Computed values

crystal	symmetry	case	functional	work function [eV]
SrPt₂Ge (101̄0)	#194	3.8 Å thin film	DFT (r2SCAN)	4.48
Cu₃V₂O₉(O₂)	#12	(100) surface, 2 O termination above 4 Cu	DFT (r2SCAN)	6.28
Ti₄Ta₂Nb₅ (011̄)	#2	-	DFT (r2SCAN)	4.08
Ga₂VO₄ (011)	#74	Ga termination above Ga and O	DFT (r2SCAN)	5.11
Ca₂ScPd₃	-	thin film exposing the (101) face, approximately 10 Å thick, indexed in the unit cell of the ordered structure	DFT (r2SCAN)	3.28
Ti₂FeRhSb₂ (101̄1)	#160	Rh termination above Ti	DFT (r2SCAN)	3.48
MnFe₃Ga (001)	#11	-	DFT (r2SCAN)	4.09
YbAgSi	P-62m	(10-10) surface, ending in half a plane of Ag over Si	DFT (r2SCAN)	4.09
Pd₅Zn (101̄0)	#189	4.1 Å thin film	DFT (r2SCAN)	4.47
ZrCo4Ge6	I-42m	(001) surface, 4.3 Å film	DFT (PBEsol)	4.97
TmMn₂ (0001)	#194	half a layer of Mn termination above Tm	DFT (r2SCAN)	2.97
NbIr8	I4/mmm	(100) surface, 8.2 Å film	DFT (LDA)	4.49